Simulation summary

We ran r²SCAN on La₃ScGe₃ (C2) and found that its magnetic moment per atom is 0.00 Bohr magnetons per atom. When BaSrCaFeS6 (F-43m) is calculated with r²SCAN, the magnetic moment per atom is 0.35 Bohr magnetons per atom. When KPuO(AsO₄) (C2/c) is calculated with r2SCAN+U, the magnetic moment per atom is 0.50 Bohr magnetons per atom. We ran r2SCAN+rVV10 on ScAg₃Sb₂ (P4mm) and found that its magnetic moment per atom is 0.00 Bohr magnetons per atom.